Calculations on marcasite-type ruthenium diantimonide with r2SCAN + spin-orbit coupling yield a VB spin splitting of 0.00 meV, a VB spin-splitting coefficient α of 0.00 eV Å, a SOC-induced conduction-band spin splitting of 0.00 meV and a CB spin-splitting coefficient α of 0.00 eV Å.

Calculations on ZnRuCl6 (C2/m, monoclinic) with r2SCAN+rVV10 shifted to the HSE06 gap yield a calculated absorption onset energy minus bandgap of 0.14 eV, a photon energy at which the direct absorption coefficient reaches 10 μm⁻¹ of 2.66 eV, a 589 nm absorption coefficient due to k-conserving transitions of 0.00 per μm and an ideal solar conversion efficiency of a 0.5 micron thick PV cell without phonon-assisted absorption of 14.6 %.

With DFT-r2SCAN, we obtain for Co4Ir5 (I4/mmm, tetragonal) a largest sphere-integrated spin magnetic moment of 1.97 μB and an energy of the most stable non-altermagnetic spin configuration with respect to the most stable altermagnetic one of -118 meV per magnetic atom.

Calculations on C2H18MgN2O12S2 (P-1) with r2SCAN+rVV10 shifted to the HSE06 gap yield a refractive index n (λ → ∞) of 1.54, an ε_inf of 2.36, a n at 589 nm of 1.55, a birefringence in the long-wavelength limit of 0.026, a birefringence at a wavelength of 589 nm of 0.027 and an Abbe value of 87.

Calculations on Cr6US8 (R-3) with DFT-r2SCAN yield a V/N of 18 Å³/atom.

With DFT-r2SCAN, we obtain for clinopyroxene magnesium metagermanate an elastic modulus c46 of 23.4 GPa.

Calculations on the (11-23) LiNbO3-type nickel titanate surface with DFT-r2SCAN yield a γ_surf of 1.6 J/m².

With r2SCAN + spin-orbit coupling, we obtain for BeCdSn2As4 (I-4) (remark: The undoped crystal's own electrons and holes change the coefficient by 10 μV/K or more up to 10¹⁸ per cm³ at 600 K and up to 10¹⁹ at 900 K, and the second set's often at heavier doping and lower temperature too. Those values, of which some even have their sign reversed, hang on the gap, and on giving electrons and holes the same relaxation time. r2SCAN usually makes a gap too narrow. HSE06 gives these bands a gap of 0.77 eV) a Seebeck coefficient at zero doping and 300 K with 1/τ(E) ∝ DOS(E) of -683 μV K⁻¹, a Seebeck coefficient at zero doping and 600 K with 1/τ(E) ∝ DOS(E) of -344 μV K⁻¹ and a Seebeck coefficient at zero doping and 900 K with 1/τ(E) ∝ DOS(E) of -229 μV K⁻¹.

Calculations on BaPdPt2In4 (R-3m) with DFT-r2SCAN yield an optical absorption per unit volume of a small spherical particle in water between 400 and 700 nm of 27 μm²/μm³ and an optical absorption per unit volume of a small spherical particle in water between 700 and 1350 nm of 4.0 μm²/μm³.

With DFT-r2SCAN, we obtain for Y3MnNi8 (R3m, rhombohedral) a K_0 of 136 GPa.

With DFT-r2SCAN, we obtain for YAu2Al5 (Immm) an optical absorption per unit volume of a small spherical particle in water between 400 and 700 nm of 9.4 μm²/μm³ and an optical absorption per unit volume of a small spherical particle in water between 700 and 1350 nm of 3.8 μm²/μm³.

With DFT-r2SCAN, we obtain for γ-sodium tetrafluoroberyllate (Pnma, orthorhombic) a modulus of rigidity (G) of 23 GPa and an E of 58 GPa.

Calculations on AgPdSnS4 (Imma) with DFT-HSE06 yield a calculated band gap of 0.0 eV.

With r2SCAN shifted to the HSE06 gap, we obtain for TlCuPO4 (C2/c, monoclinic) a refractive index n (λ → ∞) of 1.88, an ε_inf of 3.52, a n at 589 nm of 1.93, a birefringence in the long-wavelength limit of 0.125, a birefringence at a wavelength of 589 nm of 0.150 and an Abbe value of 19.

With WC, we obtain for LaZn3Ge (Fmm2) a V/N of 19 Å³/atom.

Calculations on a Cr_{Sb} center in SrSb2F12 (P-1, triclinic) with DFT-HSE06 yield a (+/0) defect level above the top of the valence band of 1.15 eV, a (+/0) defect level below the bottom of the conduction band of 6.09 eV, a (0/-) defect level above the top of the valence band of 3.40 eV, a (0/-) defect level below the bottom of the conduction band of 3.85 eV, a (-/2-) defect level above the top of the valence band of 6.23 eV and a (-/2-) defect level below the bottom of the conduction band of 1.01 eV.

With DFT-r2SCAN, we obtain for AgAu (P4/nmm, tetragonal) (periodic 2/2 multilayer) (remark: doubtful: the cells may differ in a second way, such as a distortion that only some of them made, so their differences needn't come from the stated change) a nearest-neighbor distance averaged over all atoms of 2.846 Å, a lattice parameter a of 3.449 Å, a cell parameter along the c axis of 5.925 Å, an average distance from Au to its 8 nearest neighbors of 2.856 Å and an average distance from Ag to its 8 nearest neighbors of 2.851 Å.

Calculations on ScGe2 (scandium digermanide) (Cmcm, orthorhombic) ((001) plane strained biaxially by +2%, remaining dimensions unchanged) with DFT-HSE06 (remark: without LO-TO splitting) yield an ω_max(Γ) of 262 cm^-1.

With r2SCAN+rVV10, we obtain for a film of CuAl2(110) on Bi2Te2Se(0001) (remark: this method failed a lab check: work of separation) a W_sep of 0.480 J/m².

With DFT-HSE06, we obtain for CuCoAlO4 (P4_122, tetragonal) a calculated minimum direct energy gap of 1.77 eV.

Calculations on Y2NiAs2 (P6_3/mmc, hexagonal) with DFT-r2SCAN (remark: metallic, and in good metals electrons carry most of the heat) yield a bulk/shear modulus ratio of 1.86, a speed of sound (longitudinal) of 5.29 km s⁻¹, a shear-wave speed c_s of 2.96 km s⁻¹, an average sound velocity of 3.30 km s⁻¹, a θ_D of 358 K and a minimum lattice thermal conductivity κ_min of 0.83 W m⁻¹ K⁻¹.

With r2SCAN + spin-orbit coupling, we obtain for ScCoPdAl (F-43m) a Co orbital moment for magnetization along the c axis of 0.046 μB, a Pd orbital moment for magnetization along the c axis of 0.009 μB, an orbital moment per Co atom (M ∥ a) of 0.049 μB and an orbital moment per Pd atom (M ∥ a) of 0.001 μB.

Calculations on La3CrSe6 (Pnnm, orthorhombic) with r2SCAN+rVV10 yield a formation energy relative to the convex hull of 14 meV atom⁻¹, a cohesive energy of 5.24 eV/atom and a theoretical density of 6.18 g/cm³.

Calculations on Li3YSc2S3Te3 (P31m, trigonal) (-0.8% equibiaxial strain in (10-10)) with DFT-PBEsol yield a total energy per atom referenced to zero strain of 0.793 meV atom⁻¹ and an avg. in-plane stress (+ = tension) of -0.663 GPa.

Calculations on LaTa2Ru2 (I4/mmm, tetragonal) with DFT-r2SCAN yield a DOS at the Fermi level (SOC included) of 0.75 per eV per atom and a cohesive energy E_c including the spin-orbit interaction of 6.51 eV/atom.

Calculations on PbBe15Se8S8 (Fmm2) with r2SCANh yield a V/N of 17 Å³/atom.

Calculations on Sr2LuBiO6 (P2_1/c, monoclinic) with DFT-r2SCAN yield a CBM effective mass of 0.55 m₀.

Calculations on gamma′-gallium selenide with r2SCAN+rVV10 and r2SCAN yield a Fröhlich coupling constant α for electrons of 0.267, an electron polaron binding energy E_p of 8.2 meV, an electron polaron mass of 0.15 m₀, an α_h of 0.541, a polaron binding energy for holes of 17 meV and a hole polaron effective mass of 0.36 m₀.

Calculations on Pd3Cu2In2 (R-3m, rhombohedral) (+1% equibiaxial strain in (0001)) with HSEsol yield an electronic density of states near the Fermi level (within about 0.2 eV) of 0.284 states/eV per atom, a total energy per atom referenced to zero strain of 2.757 meV atom⁻¹ and an avg. in-plane stress (+ = tension) of 2.843 GPa.

Calculations on MgV2Se4 (C2/m, monoclinic) with HISS (remark: doubtful: a missing or small moment may come from starting with too little spin, or none) yield a calculated band gap of 0.4 eV.

With r2SCAN+rVV10, we obtain for Tl2BaTe2 (R-3m, rhombohedral) a net magnetization of 0.0 μB per atom.

Calculations on TiTaNb3 (Fmm2, orthorhombic) with DFT (LDA) yield an electronic density of states near the Fermi level (within about 0.2 eV) of 1.635 states/eV per atom.